monoclinic ordered AgAlTe1.5S0.5(101) (space group C2, #5) by r2SCAN+rVV10 → surface energy 0.5 J/m²
Mg2Pd5Sn (space group Pbam), (201) surface by r2SCAN → surface energy 1.3 J/m²
hexagonal barium lead oxide BaPb3O4(21-30) (space group P-62c, #190) by r2SCAN → surface energy 0.4 J/m²
rhombohedral bismuth scandium sulfide Bi3ScS6(10-11) (space group R-3, #148) by r2SCAN+rVV10 → surface energy 0.5 J/m²
hexagonal zirconium tin carbide Zr5Sn3C(0001) (space group P6_3/mcm, #193) by r2SCAN → surface energy 1.7 J/m²
ilmenite-type MgSnO3 (space group R-3), (0001) surface by r2SCAN → surface energy 1.1 J/m²
tetragonal chromium niobium sulfide CrNb4S4(100) (space group I4/m, #87) by r2SCAN → surface energy 0.8 J/m²
Cd5SSeTe3 (space group R3m), (11-20) surface, 8.9 Å film by Stillinger-Weber (force field) → surface energy 0.6 J/m²